Computed values

formula	space group	functional	result
Y3Rh2Cu	P-3m1	r²SCAN	ρλ along the worst axis 16.2 ×10⁻¹⁶ Ω m²
RbAg2MnBr6	#1	r2SCAN+U+rVV10	ρλ along the worst axis 231 ×10⁻¹⁶ Ω m²; transport spin polarization 3 %
Sr2Ir3PtGe4	#115	r²SCAN	ρλ along the worst axis 41.6 ×10⁻¹⁶ Ω m²
HfCoGa2	#107	r²SCAN	ρλ along the worst axis 85.7 ×10⁻¹⁶ Ω m²
Sr8Pt2In	#12	r²SCAN	ρλ along the worst axis 40.3 ×10⁻¹⁶ Ω m²
MoPt6Cu	#123	r²SCAN	ρλ along the worst axis 16.1 ×10⁻¹⁶ Ω m²
La5Mg4In4	#87	r²SCAN	ρλ along the worst axis 41.1 ×10⁻¹⁶ Ω m²; transport spin polarization -1 %
Y4Pt2Ag	#166	r²SCAN	ρλ along the worst axis 17.0 ×10⁻¹⁶ Ω m²
TaCoRu2	P4/mmm	r²SCAN	ρλ along the worst axis 8.71 ×10⁻¹⁶ Ω m²
Cr2ZrSbO8	#65	r2SCAN+U	ρλ along the worst axis 63.4 ×10⁻¹⁶ Ω m²; transport spin polarization 100 %
BaPt6Si4	#1	r²SCAN	ρλ along the worst axis 40.2 ×10⁻¹⁶ Ω m²
Mg3CuZn2	#65	r²SCAN	ρλ along the worst axis 9.65 ×10⁻¹⁶ Ω m²
Hf2Ti4N3S3	C2/c	r²SCAN	ρλ along the worst axis 27.4 ×10⁻¹⁶ Ω m²
Sc5Zr5Ge6	#38	r²SCAN	ρλ along the worst axis 47.2 ×10⁻¹⁶ Ω m²
Sr3Au11	#71	r²SCAN	ρλ along the worst axis 33.2 ×10⁻¹⁶ Ω m²
Sc2RuGeSi	#12	r²SCAN	ρλ along the worst axis 48.0 ×10⁻¹⁶ Ω m²